Calculated properties

Au3AgSn3 [Cm], +1% biaxial strain in the (100) plane / r2SCAN (remark: doubtful) / longest distance from Sn to its first shell of neighbours 3.256 Å